Simulation summary

Q: What does r²SCAN+rVV10 give for LaGaSn (space group P3m1)?
A: The E_form is -0.83 eV/atom.